DFT results

| crystal | space group | functional | result |
|---|---|---|---|
| orthorhombic intermetallic RhAuSn4 | No. 55 | r2SCAN | field gradient Vzz (Rh) -6.07 ×10²¹ V/m²; field gradient's asymmetry (Rh) 0.44 |
| SrLaPd4 | F-43m | r2SCAN | field gradient Vzz (Sr) 0.00 ×10²¹ V/m²; field gradient Vzz (La) 0.00 ×10²¹ V/m²; field gradient Vzz (Pd) -12.0 ×10²¹ V/m²; field gradient's asymmetry (Pd) 0.00; quadrupole coupling size (Pd) 192 MHz; highest NQR line (Pd) 57.5 MHz |
| K3NaMg2F9 | P-3m1 | r2SCAN | field gradient Vzz (Na) -0.39 ×10²¹ V/m²; field gradient's asymmetry (Na) 0.00; quadrupole coupling size (Na) 0.969 MHz; highest NQR line (Na) 0.485 MHz; field gradient Vzz (Mg) 0.00 ×10²¹ V/m² |
| trigonal intermetallic Nb3WMn8 | No. 156 | r2SCAN | field gradient Vzz (W) 8.76 ×10²¹ V/m²; field gradient's asymmetry (W) 0.72 |